Computed values

Formula & Space group & System & Method & Remark & Density of states within about 0.4 eV of the Fermi level [states/eV per atom] \\
\hline
Al$_{2}$CoRu & P4mm, No. 99 & - & MVS & - & 0.597 \\
Hf$_{5}$Si$_{3}$ & P6$_{3}$/mcm, No. 193 & $\mathrm{Ru_{Si}}$ center, 1-in-12 replacement & WC & - & 0.573 \\
WNb$_{2}$TaS$_{8}$ & Imm2, No. 44 & neutral $\mathrm{W_{Nb}}$ center, cell size N$_{atoms}$ = 24 & MS-B86bl & doubtful: the cells may differ in a second way, such as a distortion that only some of them made, so their differences needn't come from the stated change & 0.476 \\
Ta$_{2}$Nb$_{2}$S$_{7}$Te & Pm, No. 6 & - & LDA & - & 0.650 \\